## InGa2TeSe2, freestanding sheet, +2% uniaxial strain in its plane, at right angles to a shortest lattice vector
SCAN results
CBM effective mass: 0.17 m_e

## Y6ZnGe2S14 [P3]
r2SCAN results
elastic constant C15: -1.5 GPa

## Mg2NbPt3Sb3 [Cc, No. 9]
r2SCAN results
CBM effective mass: 0.65 m_e

## Li3AuS2 [Ibam], holes
r2SCAN with spin–orbit coupling results
600 K Seebeck coefficient when doped to 1e+18 carriers per cubic centimeter: 598 uV/K
600 K Seebeck coefficient when doped to 1e+19 carriers per cubic centimeter: 402 uV/K
600 K Seebeck coefficient when doped to 1e+20 carriers per cubic centimeter: 223 uV/K
600 K Seebeck coefficient when doped to 1e+21 carriers per cubic centimeter: 81 uV/K